First-principles data

Crystal; Symmetry; Functional; Width of the energy range where the principal components of Re ε differ in sign [eV]; Mean interband ε″ (800–2500 nm)
ScPd3Ga2; P-3m1; r²SCAN; 0.00; 25
Ta3W; P4/mmm; r²SCAN; 0.00; 12
Mg6Zn2In; Immm; r²SCAN; 0.00; 72
DyPt2Ge2; I4/mmm; r²SCAN; 0.00; 29
YFe2GeSi; I4mm; r²SCAN; 0.00; 27
YMgNi2Ga2; P-3m1; r²SCAN; 0.00; 30
Mg8NiSn2; Immm; r²SCAN; 0.00; 31
Ca3Rh4Sn2; C2/m; r²SCAN; 0.00; 27